Simulation summary

orthorhombic C$_{6}$PbSi$_{5}$ (C222, orthorhombic); GFN1-xTB (tight binding); effective mass of electrons: 0.41 m_0
PbMoF6 (R-3); PET-OMat-S (machine-learned potential); lowest zone-centre optic mode frequency (negative when imaginary): -83.07 cm⁻¹